Computed values

According to r²SCAN+rVV10, Er₇Ni₂Te₂ (Imm2, No. 44) has a density of 9.29 g/cm³, an energy above competing phases of -6 meV/atom and a states at Fermi level of 0.68 per eV per atom.

According to r2SCAN, LaIr2B2 (Fddd) has an elastic constant (C11) of 240 GPa, an elastic constant (C12) of 153 GPa, an elastic constant (C13) of 189 GPa, an elastic constant (C22) of 338 GPa, an elastic constant (C23) of 124 GPa and an elastic constant (C33) of 264 GPa.

According to r2SCAN, Y4CoGa (C2/c) has a quadrupole coupling size (Ga) of 29.2 MHz and a highest NQR line (Ga) of 14.7 MHz.

According to r2SCAN, perovskite HoGaO₃ has a bulk over shear modulus of 2.14, a longitudinal sound speed of 6.22 km/s, a transverse sound speed of 3.34 km/s, a mean sound speed of 3.73 km/s, a Debye temperature of 501 K and a minimum lattice thermal conductivity of 1.5 W/(m K).

At the r2SCAN level, Al2Te4O11 (P21/c) shows a bulk over shear modulus of 1.53, a longitudinal sound speed of 4.87 km/s, a transverse sound speed of 2.88 km/s, a mean sound speed of 3.19 km/s, a Debye temperature of 391 K and a minimum lattice thermal conductivity of 1.0 W/(m K).

According to MACE-MPA-0 (machine-learned potential), ZnV₂O₄ (I4₁/amd, No. 141) (+3% biaxial strain in (100), no Poisson relaxation) has an energy relative to the unstrained cell of 20.38 meV/atom and a mean in-plane stress, positive in tension of 9.100 GPa.

According to LDA, UCr₂ (Imma, No. 74) has a volume of 14.0 Å³/atom.

At the r²SCAN+U level, Mg14TiVO16 (P4/mmm) shows a field gradient Vzz (Ti) of 5.37 ×10²¹ V/m², a field gradient's asymmetry (Ti) of 0.55, a quadrupole coupling size (Ti) of 32.1 MHz, a highest NQR line (Ti) of 6.65 MHz, a field gradient Vzz (V) of -0.60 ×10²¹ V/m² and a field gradient's asymmetry (V) of 0.03.